Calculated properties

## L10 CoPt [P4/mmm]
LDA results
volume of the conventional unit cell (2 atoms): 25.25 Å³
volume per atom: 12.62 Å³

## LaYS2 [R-3m]
HISS results
volume of the conventional unit cell (hexagonal axes): 275.3 Å³
number of formula units Z: 3

## TiTaNbC3 [Imm2]
MACE-MPA-0 (machine-learned potential) results
volume of the conventional unit cell: 130.9 Å³
number of atoms in the cell: 12

## Ba3HoCr4(PO4)8 [C2]
r2SCAN+U results
volume of the conventional unit cell (96 atoms): 1246 Å³